Computed values

Task: estimate the r2SCAN+rVV10 result for amorphous C:H (5 at.% H, mass density 3.254 g cm⁻³) (remark: a learned potential made the glass; the glass is under strong stress).
Answer: vibrational specific heat (harmonic, T = 500 K) 1.20 kJ/(kg K) and vibrational specific heat (harmonic, T = 600 K) 1.40 kJ/(kg K)

Task: estimate the r2SCAN+rVV10 result for amorphous Zn14Ga12.8W6.6In5.4O61.2 (remark: a learned potential made the glass).
Answer: vibrational specific heat (harmonic, T = 500 K) 0.480 kJ/(kg K) and vibrational specific heat (harmonic, T = 600 K) 0.496 kJ/(kg K)

Task: estimate the r2SCAN+rVV10 result for amorphous Hf26.9Si11.5O30.8N30.8 (remark: a learned potential made the glass).
Answer: vibrational specific heat (harmonic, T = 100 K) 0.117 kJ/(kg K), vibrational specific heat (harmonic, T = 150 K) 0.174 kJ/(kg K), vibrational specific heat (harmonic, T = 200 K) 0.221 kJ/(kg K), vibrational specific heat (harmonic, T = 250 K) 0.258 kJ/(kg K), vibrational specific heat (harmonic, T = 300 K) 0.288 kJ/(kg K) and vibrational specific heat (harmonic, T = 400 K) 0.328 kJ/(kg K)

Q: What does r2SCAN+rVV10 give for amorphous ITO (Sn:In = 65:35) (remark: a learned potential made the glass)?
A: The vibrational specific heat (harmonic, T = 100 K) is 0.157 kJ/(kg K), the vibrational specific heat (harmonic, T = 150 K) is 0.233 kJ/(kg K), the vibrational specific heat (harmonic, T = 200 K) is 0.292 kJ/(kg K), the vibrational specific heat (harmonic, T = 250 K) is 0.336 kJ/(kg K), the vibrational specific heat (harmonic, T = 300 K) is 0.368 kJ/(kg K) and the vibrational specific heat (harmonic, T = 400 K) is 0.409 kJ/(kg K).

Q: What does r2SCAN+rVV10 give for amorphous Sb33Se36Te31 (remark: a learned potential made the glass)?
A: The vibrational specific heat (harmonic, T = 100 K) is 0.186 kJ/(kg K), the vibrational specific heat (harmonic, T = 150 K) is 0.208 kJ/(kg K), the vibrational specific heat (harmonic, T = 200 K) is 0.217 kJ/(kg K), the vibrational specific heat (harmonic, T = 250 K) is 0.222 kJ/(kg K), the vibrational specific heat (harmonic, T = 300 K) is 0.224 kJ/(kg K) and the vibrational specific heat (harmonic, T = 400 K) is 0.227 kJ/(kg K).

Task: estimate the r2SCAN result for iron-cobalt-boron glass (42 at.% Fe, 25 at.% Co and 33 at.% B) (remark: a learned potential made the glass).
Answer: vibrational specific heat (harmonic, T = 100 K) 0.222 kJ/(kg K), vibrational specific heat (harmonic, T = 150 K) 0.331 kJ/(kg K), vibrational specific heat (harmonic, T = 200 K) 0.404 kJ/(kg K), vibrational specific heat (harmonic, T = 250 K) 0.454 kJ/(kg K), vibrational specific heat (harmonic, T = 300 K) 0.488 kJ/(kg K) and vibrational specific heat (harmonic, T = 400 K) 0.529 kJ/(kg K)

Q: What does r2SCAN+rVV10 give for amorphous Ta16.6Hf8.1Zr3Nb2.4O69.8 (remark: a learned potential made the glass)?
A: The vibrational specific heat (harmonic, T = 500 K) is 0.362 kJ/(kg K) and the vibrational specific heat (harmonic, T = 600 K) is 0.375 kJ/(kg K).

Q: What does r2SCAN+rVV10 give for amorphous Zn29.9Ga16.1O54 (remark: a learned potential made the glass)?
A: The vibrational specific heat (harmonic, T = 500 K) is 0.572 kJ/(kg K) and the vibrational specific heat (harmonic, T = 600 K) is 0.589 kJ/(kg K).